Simulation summary

rhombohedral HgIn2PaI6 (mercury indium protactinium iodide) (space group R3, No. 146) by r2SCAN+rVV10 → number of 5f electrons per protactinium atom in filled states 1.8, normalized first moment of the occupied Pa 5f projected density of states about the VBM -0.87 eV, number of 5p electrons per iodine atom in filled states 5.2, normalized first moment of the occupied I 5p projected density of states about the VBM -2.70 eV
rhombohedral PbCd2HfO6 (lead cadmium hafnium oxide) (space group R3, No. 146) by r²SCAN → number of 6s electrons per lead atom in filled states 0.9, normalized first moment of the occupied Pb 6s projected density of states about the VBM -6.86 eV, number of 6p electrons per lead atom in filled states 0.9, normalized first moment of the occupied Pb 6p projected density of states about the VBM -3.43 eV, number of 4d electrons per cadmium atom in filled states 9.9, normalized first moment of the occupied Cd 4d projected density of states about the VBM -6.20 eV
triclinic Fe4Te3Se (space group P1, No. 1) by r2SCAN+rVV10 → number of 4p electrons per selenium atom in filled states 4.7, normalized first moment of the occupied Se 4p projected density of states about the VBM -3.67 eV
monoclinic NaPb2ScCl8 (sodium lead scandium chloride) (space group P2/m, No. 10) by r2SCAN+rVV10 → number of 6s electrons per lead atom in filled states 2.0, normalized first moment of the occupied Pb 6s projected density of states about the VBM -5.91 eV, number of 6p electrons per lead atom in filled states 1.2, number of 3d electrons per scandium atom in filled states 1.5, number of 3p electrons per chlorine atom in filled states 5.5, normalized first moment of the occupied Cl 3p projected density of states about the VBM -1.92 eV
triclinic MgHgP2O7 (space group P-1, No. 2) by r²SCAN → number of 5d electrons per mercury atom in filled states 9.9, normalized first moment of the occupied Hg 5d projected density of states about the VBM -4.68 eV, number of 3p electrons per phosphorus atom in filled states 1.1, normalized first moment of the occupied P 3p projected density of states about the VBM -5.65 eV, number of 2p electrons per oxygen atom in filled states 5.1, normalized first moment of the occupied O 2p projected density of states about the VBM -3.23 eV
orthorhombic La3Sb2S (space group Fddd, No. 70) by r2SCAN+rVV10 → number of 5d electrons per lanthanum atom in filled states 2.0, number of 4f electrons per lanthanum atom in filled states 0.2, EF-referenced center of mass of the occupied La 4f partial DOS -2.01 eV, number of 5s electrons per antimony atom in filled states 1.5, EF-referenced center of mass of the occupied Sb 5s partial DOS -9.10 eV, number of 5p electrons per antimony atom in filled states 3.7
orthorhombic CuPd2S4 (copper palladium sulfide) (space group Cmmm, No. 65) by r²SCAN → number of 3d electrons per copper atom in filled states 9.6, EF-referenced center of mass of the occupied Cu 3d partial DOS -2.49 eV, number of 4d electrons per palladium atom in filled states 8.6, EF-referenced center of mass of the occupied Pd 4d partial DOS -4.10 eV, number of 3p electrons per sulfur atom in filled states 4.5, EF-referenced center of mass of the occupied S 3p partial DOS -3.87 eV
tetragonal Ga2AsSe4 (space group P4/nnc, No. 126) by r2SCAN+rVV10 → number of 4s electrons per gallium atom in filled states 1.0, normalized first moment of the occupied Ga 4s projected density of states about the VBM -7.05 eV, number of 4p electrons per gallium atom in filled states 1.7, number of 4s electrons per arsenic atom in filled states 1.9, normalized first moment of the occupied As 4s projected density of states about the VBM -9.89 eV, number of 4p electrons per arsenic atom in filled states 2.8
monoclinic C4H7N3O2S (space group P2/c, No. 13) by r2SCAN+rVV10 → number of 2p electrons per carbon atom in filled states 2.3, normalized first moment of the occupied C 2p projected density of states about the VBM -6.02 eV, number of 1s electrons per hydrogen atom in filled states 0.5, normalized first moment of the occupied H 1s projected density of states about the VBM -7.79 eV, number of 2p electrons per oxygen atom in filled states 4.7, normalized first moment of the occupied O 2p projected density of states about the VBM -3.60 eV
triclinic C15H10N2OS (space group P-1, No. 2) by r2SCAN+rVV10 → number of 2p electrons per carbon atom in filled states 2.7, normalized first moment of the occupied C 2p projected density of states about the VBM -5.11 eV, number of 1s electrons per hydrogen atom in filled states 0.7, normalized first moment of the occupied H 1s projected density of states about the VBM -5.75 eV, number of 2p electrons per oxygen atom in filled states 4.1, normalized first moment of the occupied O 2p projected density of states about the VBM -4.53 eV
hexagonal Sc-Ag-Sn compound ScAgSn (space group P-62m, No. 189) by r²SCAN → number of 3d electrons per scandium atom in filled states 1.8, EF-referenced center of mass of the occupied Sc 3d partial DOS -1.87 eV, number of 4d electrons per silver atom in filled states 9.8, EF-referenced center of mass of the occupied Ag 4d partial DOS -5.46 eV, number of 5s electrons per tin atom in filled states 1.5, EF-referenced center of mass of the occupied Sn 5s partial DOS -8.08 eV
trigonal In2Ga4O9 (indium gallium oxide) (space group P-3c1, No. 165) by r²SCAN → number of 4p electrons per gallium atom in filled states 0.7, normalized first moment of the occupied Ga 4p projected density of states about the VBM -3.25 eV, number of 2p electrons per oxygen atom in filled states 4.9, normalized first moment of the occupied O 2p projected density of states about the VBM -2.07 eV
orthorhombic Sr3O2F (space group Cmcm, No. 63) by r²SCAN → number of 2p electrons per oxygen atom in filled states 5.4, EF-referenced center of mass of the occupied O 2p partial DOS -4.11 eV, number of 2p electrons per fluorine atom in filled states 5.8, EF-referenced center of mass of the occupied F 2p partial DOS -7.59 eV
tetragonal SrRu2Ga2B (strontium ruthenium gallium boride) (space group P4/mmm, No. 123) by r²SCAN → number of 4d electrons per ruthenium atom in filled states 7.4, EF-referenced center of mass of the occupied Ru 4d partial DOS -2.49 eV, number of 4s electrons per gallium atom in filled states 1.2, EF-referenced center of mass of the occupied Ga 4s partial DOS -6.61 eV, number of 4p electrons per gallium atom in filled states 2.2, EF-referenced center of mass of the occupied Ga 4p partial DOS -2.69 eV
tetragonal Mn-Ag-Au compound MnAg2Au9 (space group P4/mmm, No. 123) by r²SCAN → number of 3d electrons per manganese atom in filled states 5.4, EF-referenced center of mass of the occupied Mn 3d partial DOS -3.74 eV, number of 4d electrons per silver atom in filled states 9.9, EF-referenced center of mass of the occupied Ag 4d partial DOS -4.58 eV, number of 5d electrons per gold atom in filled states 9.8, EF-referenced center of mass of the occupied Au 5d partial DOS -4.49 eV
monoclinic La6Ir2Te3Se (space group C2/m, No. 12) by r2SCAN+rVV10 → number of 5s electrons per tellurium atom in filled states 1.6, EF-referenced center of mass of the occupied Te 5s partial DOS -11.59 eV, number of 5p electrons per tellurium atom in filled states 4.5, EF-referenced center of mass of the occupied Te 5p partial DOS -3.25 eV, number of 4p electrons per selenium atom in filled states 4.5, EF-referenced center of mass of the occupied Se 4p partial DOS -4.15 eV
CaIrGaSn (space group Cmc21) by r²SCAN → number of 5s electrons per tin atom in filled states 1.4, EF-referenced center of mass of the occupied Sn 5s partial DOS -7.68 eV, number of 5p electrons per tin atom in filled states 2.9, EF-referenced center of mass of the occupied Sn 5p partial DOS -3.17 eV
Zr3AgZn2 (space group P4/mmm) by r²SCAN → number of 4d electrons per zirconium atom in filled states 3.4, EF-referenced center of mass of the occupied Zr 4d partial DOS -1.70 eV, number of 4d electrons per silver atom in filled states 9.7, EF-referenced center of mass of the occupied Ag 4d partial DOS -5.31 eV, number of 3d electrons per zinc atom in filled states 9.9, EF-referenced center of mass of the occupied Zn 3d partial DOS -7.32 eV
tetragonal Ti-Mn-Ir compound Ti4MnIr3 (space group I4/mmm, No. 139) by r²SCAN → number of 3d electrons per titanium atom in filled states 2.8, EF-referenced center of mass of the occupied Ti 3d partial DOS -3.07 eV, number of 3d electrons per manganese atom in filled states 6.0, EF-referenced center of mass of the occupied Mn 3d partial DOS -1.85 eV, number of 5d electrons per iridium atom in filled states 7.9, EF-referenced center of mass of the occupied Ir 5d partial DOS -4.09 eV
cubic Rb2LiLaCl6 (rubidium lithium lanthanum chloride) (space group Fm-3m, No. 225) by r2SCAN+rVV10 → number of 4p electrons per rubidium atom in filled states 6.0, normalized first moment of the occupied Rb 4p projected density of states about the VBM -8.81 eV, number of 5d electrons per lanthanum atom in filled states 1.7, number of 4f electrons per lanthanum atom in filled states 0.2, normalized first moment of the occupied La 4f projected density of states about the VBM -0.67 eV, number of 3p electrons per chlorine atom in filled states 5.6
Sc4As3Te (space group P63/mmc) by r²SCAN → number of 3d electrons per scandium atom in filled states 1.8, EF-referenced center of mass of the occupied Sc 3d partial DOS -2.98 eV, number of 4s electrons per arsenic atom in filled states 1.6, EF-referenced center of mass of the occupied As 4s partial DOS -11.29 eV, number of 4p electrons per arsenic atom in filled states 4.1, EF-referenced center of mass of the occupied As 4p partial DOS -3.21 eV
orthorhombic Sr2AgZrSe5 (strontium silver zirconium selenide) (space group Cmc2_1, No. 36) by r2SCAN+rVV10 → number of 4d electrons per silver atom in filled states 9.7, EF-referenced center of mass of the occupied Ag 4d partial DOS -4.13 eV, number of 4d electrons per zirconium atom in filled states 2.6, number of 4p electrons per selenium atom in filled states 4.9, EF-referenced center of mass of the occupied Se 4p partial DOS -2.26 eV
YSc2PtGa3Ge2 (space group Amm2) by r²SCAN → number of 4s electrons per gallium atom in filled states 1.1, EF-referenced center of mass of the occupied Ga 4s partial DOS -7.43 eV, number of 4p electrons per gallium atom in filled states 2.3, EF-referenced center of mass of the occupied Ga 4p partial DOS -4.20 eV, number of 4s electrons per germanium atom in filled states 1.3, EF-referenced center of mass of the occupied Ge 4s partial DOS -9.35 eV
monoclinic Tl2CaCeS4 (thallium calcium cerium sulfide) (space group P2/m, No. 10) by r2SCAN+rVV10 → number of 6s electrons per thallium atom in filled states 1.9, normalized first moment of the occupied Tl 6s projected density of states about the VBM -4.26 eV, number of 6p electrons per thallium atom in filled states 0.9, number of 5d electrons per cerium atom in filled states 2.1, number of 4f electrons per cerium atom in filled states 1.0, normalized first moment of the occupied Ce 4f projected density of states about the VBM -1.35 eV
tetragonal HfGeMoO6 (space group P4_2nm, No. 102) by r2SCAN+U → number of 5d electrons per hafnium atom in filled states 1.6, normalized first moment of the occupied Hf 5d projected density of states about the VBM -4.59 eV, number of 4s electrons per germanium atom in filled states 0.6, normalized first moment of the occupied Ge 4s projected density of states about the VBM -8.71 eV, number of 4p electrons per germanium atom in filled states 0.9, normalized first moment of the occupied Ge 4p projected density of states about the VBM -5.94 eV
hexagonal HfTiSbAs (space group P6_3mc, No. 186) by r²SCAN → number of 5p electrons per antimony atom in filled states 3.7, EF-referenced center of mass of the occupied Sb 5p partial DOS -3.17 eV, number of 4s electrons per arsenic atom in filled states 1.5, EF-referenced center of mass of the occupied As 4s partial DOS -12.15 eV, number of 4p electrons per arsenic atom in filled states 3.8, EF-referenced center of mass of the occupied As 4p partial DOS -4.18 eV
triclinic AgAlBr3Cl (space group P1, No. 1) by r2SCAN+rVV10 → number of 4d electrons per silver atom in filled states 9.9, normalized first moment of the occupied Ag 4d projected density of states about the VBM -1.63 eV, number of 3p electrons per aluminum atom in filled states 1.5, number of 4p electrons per bromine atom in filled states 5.4, normalized first moment of the occupied Br 4p projected density of states about the VBM -1.96 eV, number of 3p electrons per chlorine atom in filled states 5.5
tetragonal Na2SrBiH (sodium strontium bismuth hydride) (space group P4/mmm, No. 123) by r2SCAN+rVV10 → number of 6s electrons per bismuth atom in filled states 1.8, normalized first moment of the occupied Bi 6s projected density of states about the VBM -9.93 eV, number of 6p electrons per bismuth atom in filled states 4.8, normalized first moment of the occupied Bi 6p projected density of states about the VBM -1.40 eV, number of 1s electrons per hydrogen atom in filled states 1.6, normalized first moment of the occupied H 1s projected density of states about the VBM -4.11 eV
Y2NiRhB2N2 (space group P-4m2) by r²SCAN → number of 2p electrons per boron atom in filled states 2.2, EF-referenced center of mass of the occupied B 2p partial DOS -4.99 eV, number of 2p electrons per nitrogen atom in filled states 4.1, EF-referenced center of mass of the occupied N 2p partial DOS -4.93 eV
tetragonal Zr-Hg-In compound ZrHg2In (space group P4/mmm, No. 123) by r²SCAN → number of 5p electrons per indium atom in filled states 2.6, EF-referenced center of mass of the occupied In 5p partial DOS -3.26 eV
monoclinic C6H11NO3 (space group P2_1, No. 4) by r2SCAN+rVV10 → number of 2p electrons per carbon atom in filled states 2.7, normalized first moment of the occupied C 2p projected density of states about the VBM -4.88 eV, number of 1s electrons per hydrogen atom in filled states 0.7, normalized first moment of the occupied H 1s projected density of states about the VBM -5.29 eV, number of 2p electrons per oxygen atom in filled states 4.8, normalized first moment of the occupied O 2p projected density of states about the VBM -2.49 eV
orthorhombic Ca3Mn2N4 (calcium manganese nitride) (space group Pnna, No. 52) by r²SCAN → number of 3d electrons per manganese atom in filled states 5.4, normalized first moment of the occupied Mn 3d projected density of states about the VBM -3.15 eV, number of 2p electrons per nitrogen atom in filled states 4.5, normalized first moment of the occupied N 2p projected density of states about the VBM -3.91 eV